First-principles data

Q: What does r²SCAN give for Mn2Fe2Ni2GaAl (#115)?
A: The PDOS(EF) of manganese 3d orbitals per eV per atom of Mn is 0.51, the PDOS(EF) of iron 3d orbitals per eV per atom of Fe is 0.98, the PDOS(EF) of nickel 3d orbitals per eV per atom of Ni is 0.37, the PDOS(EF) of gallium 4s orbitals per eV per atom of Ga is 0.026, the PDOS(EF) of gallium 4p orbitals per eV per atom of Ga is 0.23 and the PDOS(EF) of aluminum 3p orbitals per eV per atom of Al is 0.22.

Task: estimate the r2SCAN+rVV10 result for the Au (001)–Sc2O3 (110) (bixbyite type) interface (remark: this method failed a lab check: a work of adhesion's change between two substrates).
Answer: work of separation 0.93 J/m2, work of adhesion (lesser of the work of separation and twice the metal surface energy) 0.93 J/m2 and Young–Dupré contact angle 109 degrees

Q: What does r2SCAN+rVV10 give for SrGa2Te2Se2 (Cccm) (at 300 K)?
A: The median mean free path (MFP) of heat-conducting phonons is 19 nm, the median velocity of the phonons responsible for heat conduction is 1.7 km s⁻¹ and the median phonon lifetime (heat-carrying modes) is 11 ps.

Q: What does an optimally tuned hybrid (PBE-based) give for TmCuW2O8 (#13) (remark: 4f levels left out)?
A: The offset of the lowest direct gap above the band gap, calculated with the optimally tuned hybrid is 0.21 eV, the optimally tuned short-range exact-exchange fraction is 27.5 % and the position variance ⟨r²⟩ − ⟨r⟩² of the tuning Wannier function is 3.08 Å².

Task: estimate the r²SCAN result for Sr2Sn3 (#127).
Answer: Vzz at the Sr nucleus 3.80 ×10²¹ V/m², ηQ(Sr) 0.41, magnitude of the Sr quadrupole coupling constant 28.0 MHz and highest zero-field quadrupole resonance frequency of the Sr nuclei 4.60 MHz

Task: estimate the GGA-PBEsol result for ScAg3Zn2 (#194).
Answer: lowest Γ-point phonon frequency excluding acoustic modes (imaginary reported as negative) 45.22 cm^-1

Task: estimate the PET-MAD-S 1.6 (machine-learned potential) result for Mg2Zn2STe3 (#25) (uniaxial strain ε = +3% along [100]).
Answer: average volume per atom 28.6 Å³/atom

Q: What does r²SCAN give for NaBeVSe3 (#63)?
A: The magnetic polarization J is 0.19 T and the spin polarization of the density of states at the Fermi level is 100 %.

Q: What does HSE give for FeNb4S8 (#12)?
A: The computed E_gap is 0.00 eV.

Q: What does r²SCAN give for YFe3Si2 (#191)?
A: The magnetic moment per atom is 0.00 μ_B/atom.

Task: estimate the r²SCAN result for Cu2SiS3 (Cmc21).
Answer: αe 0.296, electron polaron binding energy 15 meV, electron polaron effective mass 0.63 m_e, hole Fröhlich coupling constant 0.349, hole-polaron binding energy Eb 18 meV and m_pol (holes) 0.85 m_e

Q: What does HSE give for CB electrons in elpasolite Cs2NaHoCl6?
A: The thermopower at 900 K for a doping level of 1e+18 cm⁻³ is -786 uV/K, the thermopower at 900 K for a doping level of 1e+19 cm⁻³ is -587 uV/K, the thermopower at 900 K for a doping level of 1e+20 cm⁻³ is -390 uV/K and the thermopower at 900 K for a doping level of 1e+21 cm⁻³ is -198 uV/K.

Q: What does r2SCAN+rVV10 give for NbO2I (#62) (T/K = 600)?
A: The lattice thermal conductivity κL in the a direction is 0.70 W/m·K, the lattice thermal conductivity along the b axis is 5.6 W/m·K and the lattice thermal conductivity along the c axis is 6.2 W/m·K.

Task: estimate the r2SCAN with HSE06 band edges result for H at an interstitial site in FePS (#14) (at the chemical potential limit most favorable to the defect).
Answer: formation energy at the VBM for charge state +1 0.75 eV, formation energy at the VBM for charge state 0 1.84 eV and formation energy at the VBM for charge state -1 3.14 eV

Task: estimate the r²SCAN result for Cu2ZnSiSe2S2 (#5) (remark: signs depend on the cell's orientation).
Answer: piezoelectric strain constant d14 0.0 pC/N, piezoelectric strain constant d16 0.8 pC/N, piezoelectric strain constant d21 0.6 pC/N, piezoelectric strain constant d22 0.2 pC/N, piezoelectric strain constant d23 -0.6 pC/N and piezoelectric strain constant d25 -0.2 pC/N

Task: estimate the r²SCAN result for In3S4 (#11) (spin polarisation off).
Answer: formation energy from the elements -0.69 eV per atom